Computed values

Q: What does DFT-r2SCAN give for Mg3Hf2ZrN6 (C2/m)?
A: The electron effective mass m_n* (density of states) is 0.99 m₀, the effective DOS N_c (T = 300 K) is 2.5e+19 per cm³, the energy separation to the next conduction band is 1.44 eV, the hole effective mass m_h* is 0.85 m₀, the density of states effective mass of holes is 1.9 m₀ and the effective DOS N_v (T = 300 K) is 6.5e+19 per cm³.

Task: estimate the DFT-r2SCAN result for the (001) surface plane of NdBi2O4Cl (P4/mmm, No. 123) (terminated by a half layer of Cl, with Bi beneath).
Answer: surface energy 0.38 J m⁻²

Task: estimate the DFT-r2SCAN result for La2MnScS5 (Cmc21).
Answer: modulus of elasticity in shear 36.3 GPa, Young's modulus 93.7 GPa, Poisson's ratio ν 0.29, crystal density 4.57 g/cm^3, bulk modulus (K) 73.8 GPa and A^U 0.31

Task: estimate the r²SCAN+U result for Magnéli phase Ti5O9.
Answer: largest sphere-integrated spin magnetic moment 0.61 μ_B

Q: What does r²SCAN+U give for NiAuO2 (R-3m)?
A: The modulus of elasticity in shear is 50.3 GPa, the Young's modulus is 137 GPa, the Poisson's ratio ν is 0.37, the crystal density is 10.3 g/cm^3, the bulk modulus (K) is 158 GPa and the A^U is 2.0.

Task: estimate the r²SCAN+rVV10 result for Pna21 BiInO3(100) on F-43m ZnSe(110).
Answer: ideal work of separation 0.93 J m⁻², minimum atom–atom distance between film and substrate 1.98 angstrom and potential step due to the interface dipole -1.06 eV

Task: estimate the DFT-HSE06 result for C10H9CuN3O6PV (P-1, No. 2).
Answer: calculated E_g 2.74 eV

Task: estimate the r²SCAN+rVV10 with HSE06 band edges result for P-3m1 MgCl2(0001) on P-3m1 Mg3Nb6O11(10-10).
Answer: VBM of MgCl2 relative to Mg3Nb6O11 -4.36 eV and CBM of MgCl2 relative to Mg3Nb6O11 1.46 eV

Task: estimate the DFT-r2SCAN result for HfRuAl3 (Pm-3m, No. 221).
Answer: Fermi-level DOS including spin-orbit effects 0.38 per eV per atom and spin-orbit-corrected cohesive energy E_coh 5.15 eV per atom

Task: estimate the PET-MAD-S 1.6 (machine-learned potential) result for InBPSb (P222_1, No. 17) (remark: doubtful: it relaxed to a cell whose proportions differ from the given one's by over 8%).
Answer: E_f 0.19 eV per atom

Q: What does DFT-PBEsol give for SrPbHf2O6 (Imm2, No. 44)?
A: The orientationally averaged effective hole mass (harmonic average) is 1.795 m₀, the VRH shear modulus G is 80.62 GPa, the Young's modulus (Voigt–Reuss–Hill average) is 208.0 GPa, the Voigt-Reuss-Hill Poisson ratio ν_VRH is 0.290 and the aggregate compressional wave velocity V_P is 5.473 km s⁻¹.

Q: What does DFT-HSE06 give for P on In's site in zinc-blende InP (F-43m)?
A: The net spin magnetic moment m_s at defect charge +2 is 0 μ_B, the net spin magnetic moment m_s at defect charge +1 is 1 μ_B and the net spin magnetic moment m_s at defect charge 0 is 0 μ_B.

Task: estimate the TPSSh result for ScInN2 (P4/nmm, No. 129) (+1.5% equibiaxial strain in (001)).
Answer: calculated E_g^dir 1.374 eV

Q: What does DFT-r2SCAN give for Ag2BiSbSe4 (Imma)?
A: The zz component of the Bi electric-field-gradient tensor in its principal axis system is -2.80 ×10²¹ V/m², the asymmetry parameter of the electric field gradient at Bi is 0.28, the abs(C_Q) for Bi is 28.5 MHz, the highest ν_NQR(Bi) is 4.73 MHz, the zz component of the Sb electric-field-gradient tensor in its principal axis system is -0.95 ×10²¹ V/m² and the asymmetry parameter of the electric field gradient at Sb is 0.32.

Task: estimate the r²SCAN + SOC result for SrAg2SiSe2S2 (C2, No. 5) (remark: The undoped crystal's own electrons and holes change the coefficient by 10 μV/K or more up to 10¹⁸ per cm³ at 900 K, and the second set's often at heavier doping and lower temperature too. Those values hang on the gap, and on giving electrons and holes the same relaxation time. r2SCAN usually makes a gap too narrow. HSE06 gives these bands a gap of 1.35 eV).
Answer: conductivity-to-relaxation-time ratio (undoped, most conductive direction, 600 K) 0.00083 ×10¹⁸ per Ω m s, conductivity-to-relaxation-time ratio (undoped, most conductive direction, 900 K) 0.024 ×10¹⁸ per Ω m s, second-highest principal conductivity over scattering time at 600 K without doping 0.00062 ×10¹⁸ per Ω m s, second-highest principal conductivity over scattering time at 900 K without doping 0.018 ×10¹⁸ per Ω m s, relaxation-time-normalized conductivity at 600 K (undoped, third-highest principal value) 0.00034 ×10¹⁸ per Ω m s and relaxation-time-normalized conductivity at 900 K (undoped, third-highest principal value) 0.0099 ×10¹⁸ per Ω m s

Q: What does DFT-r2SCAN give for NaAgInF6 (P4_2nm, No. 102)?
A: The zz component of the Na electric-field-gradient tensor in its principal axis system is -1.13 ×10²¹ V/m², the asymmetry parameter of the electric field gradient at Na is 0.56, the abs(C_Q) for Na is 2.84 MHz, the highest ν_NQR(Na) is 1.49 MHz, the zz component of the Ag electric-field-gradient tensor in its principal axis system is 27.9 ×10²¹ V/m² and the asymmetry parameter of the electric field gradient at Ag is 0.21.